Simulation summary

| crystal | space group | system | theory | result |
|---|---|---|---|---|
| CaPt3B | P-6m2 | - | r2SCAN | energy above the convex hull 19 meV/atom; E<sub>coh</sub> per atom 5.86 eV/atom; total density of states (TDOS) at E<sub>F</sub> 0.14 per eV per atom; bare Sommerfeld coefficient 1.60 mJ/(mol K²); crystal density 13.65 g/cm^3; DFT+SOC formation energy -0.763 eV/atom |
| CuScW<sub>2</sub>O<sub>8</sub> | No. 2 | - | r2SCAN | vibrational entropy at 50 K 34 J/(mol K); vibrational entropy at 100 K 82 J/(mol K); vibrational entropy at 200 K 178 J/(mol K); vibrational entropy at 298 K 258 J/(mol K); vibrational entropy at 600 K 434 J/(mol K); vibrational entropy at 1000 K 580 J/(mol K) |
| CaFe2Si2 | I4/mmm | - | r2SCAN | constant-volume heat capacity (Cv, 50 K) 15.5 J/(mol K); constant-volume heat capacity (Cv, 100 K) 54.5 J/(mol K); constant-volume heat capacity (Cv, 200 K) 96.5 J/(mol K); constant-volume heat capacity (Cv, 298 K) 110.5 J/(mol K); constant-volume heat capacity (Cv, 600 K) 121.0 J/(mol K); constant-volume heat capacity (Cv, 1000 K) 123.5 J/(mol K) |
| ZrTiAs2 | R3m | (11-20) surface, 5.5 Å film | PBEsol+DMFT | coefficient of the T-linear term in the electronic heat capacity 7.292 mJ/(mol K²) |
| TiSn<sub>3</sub>S<sub>2</sub>Se<sub>4</sub>Te<sub>2</sub> | No. 156 | lattice parameters set to TiMo<sub>3</sub>S<sub>2</sub>Se<sub>4</sub>Te<sub>2</sub> values | PBEsol+DMFT | coefficient of the T-linear term in the electronic heat capacity 18.49 mJ/(mol K²) |
| La<sub>2</sub>Mg<sub>3</sub>Cu<sub>9</sub> | No. 21 | - | r2SCAN | energy above the convex hull 38 meV/atom; E<sub>coh</sub> per atom 3.56 eV/atom; total density of states (TDOS) at E<sub>F</sub> 0.42 per eV per atom; bare Sommerfeld coefficient 14.0 mJ/(mol K²); crystal density 6.59 g/cm^3 |
| Mo<sub>3</sub>PdN | No. 65 | - | r2SCAN | energy above the convex hull 90 meV/atom; E<sub>coh</sub> per atom 5.32 eV/atom; total density of states (TDOS) at E<sub>F</sub> 0.59 per eV per atom; bare Sommerfeld coefficient 6.90 mJ/(mol K²); crystal density 10.1 g/cm^3 |
| K<sub>3</sub>NaMn<sub>2</sub>Cl<sub>9</sub> | No. 164 | - | r2SCAN+U+rVV10 | energy above the convex hull 32 meV/atom; total density of states (TDOS) at E<sub>F</sub> 0.14 per eV per atom; bare Sommerfeld coefficient 5.0 mJ/(mol K²); crystal density 2.52 g/cm^3 |
| Sr<sub>2</sub>Bi<sub>2</sub>Ti<sub>2</sub>OF<sub>2</sub> | No. 139 | - | r2SCAN | constant-volume heat capacity (Cv, 50 K) 64.8 J/(mol K); constant-volume heat capacity (Cv, 100 K) 131.4 J/(mol K); constant-volume heat capacity (Cv, 200 K) 188.1 J/(mol K); constant-volume heat capacity (Cv, 298 K) 206.1 J/(mol K); constant-volume heat capacity (Cv, 600 K) 219.6 J/(mol K); constant-volume heat capacity (Cv, 1000 K) 222.3 J/(mol K) |
| MgNi<sub>2</sub>Sn | No. 194 | - | r2SCAN | energy above the convex hull 50 meV/atom; E<sub>coh</sub> per atom 3.77 eV/atom; total density of states (TDOS) at E<sub>F</sub> 0.58 per eV per atom; bare Sommerfeld coefficient 5.44 mJ/(mol K²); crystal density 7.05 g/cm^3; DFT+SOC formation energy -0.197 eV/atom |
| V<sub>2</sub>Rh<sub>3</sub>Pt<sub>3</sub> | No. 6 | - | r2SCAN | energy above the convex hull 1 meV/atom; E<sub>coh</sub> per atom 5.82 eV/atom; total density of states (TDOS) at E<sub>F</sub> 0.83 per eV per atom; bare Sommerfeld coefficient 15.68 mJ/(mol K²); crystal density 14.73 g/cm^3; DFT+SOC formation energy -0.478 eV/atom |
| YNi<sub>5</sub>B<sub>2</sub> | No. 71 | - | r2SCAN, quasi-harmonic to first order, at constant pressure, with the electrons' part, if any | heat capacity at constant pressure at 300 K (r2SCAN) 177.6 J/(mol K) |